First-principles data

PET-OMAD-S (machine-learned potential) gives zirconium-site tungsten (W_Zr) in ZrSi2 (C2/c) (1 in every 10 substituted) an energy of substitution of 2.25 eV. r²SCAN+U gives CuRu2V3O12 (P-1) (remark: the magnetic order is undecided) a largest atomic magnetic moment of 0.87 μB, a volume magnetization μ0M of 0.20 T, an absolute DOS spin polarization at EF of 100 % and a min(E_non-FM) − EFM of 2 meV per magnetic atom. r²SCAN+rVV10 predicts that tetragonal BaS3(101) covered by hexagonal CdBr2(0001) [4H polytype] has a work of separation (WoS) of 0.237 J m-2, a shortest film–substrate distance of 3.32 Å and an interface dipole potential step ΔV of -0.185 eV. r²SCAN+rVV10 with HSE06 band edges gives In2Se3-oct on MoS2 a conduction band offset ΔEc (positive if lower in MoS2) of -1.136 eV. DFT-r2SCAN predicts that Sr2PtZn3Sn4 (P-4m2) has a R(450 nm) of 55 %, a R(550 nm) of 56 %, a R(633 nm) of 49 % and a R(650 nm) of 47 %. rVV10 predicts that FrBiBr6 (R-3) has a volume per atom of 35.6 Å³ per atom. r²SCAN shifted to the HSE06 gap predicts that Ba3YB9O18 (P63/m) has a RI at 589 nm (polarization ⊥ c) of 1.71 and a refractive index for 589 nm light polarised parallel to the c-axis of 1.62. r²SCAN+rVV10 gives C20H32Cl2MnN4O12 (P-1) a magnitude of the Cl quadrupole coupling constant of 3.68 MHz and a highest Cl NQR frequency of 1.93 MHz.